Within r2SCAN+U, KFe$_2$Mo$_2$O$_{10}$H$_3$ [C2/m] is found to have a total spin moment of 0.00 μB/formula unit.
Within r²SCAN, La$_2$NiPdN [P4/mmm] is found to have a total spin moment of 0.4 μB/formula unit.
Within LAK, Fe$_2$Zn$_2$Ge [P$\bar{3}$m1] (remark: another spin order may be lower) is found to have a total spin moment of 4.89 μB/formula unit.
BeIn2Te4 [I-4] was studied in r2SCAN+rVV10, where its total spin moment equals 0.00 μB/formula unit.
Within r²SCAN, SrAl2O(BO3)2 [R32] is found to have a total spin moment of 0.00 μB/formula unit.
TiMn$_2$O$_6$ [P$\bar{3}$1m] was studied in PBEsol+SOC (remark: not the ground state), where its total spin moment equals 6.00 μB/formula unit.
MgW$_3$N$_6$ [R3m] was studied in r²SCAN, where its total spin moment equals 0.00 μB/formula unit.
Mn2FeAsO6 [R3] was studied in r2SCAN+U, where its total spin moment equals 5.0 μB/formula unit.